Calculated properties

r²SCAN run on Pd8ON15 (space group P1), far pair finished: shortest distance between the two O atoms = 4.045 Å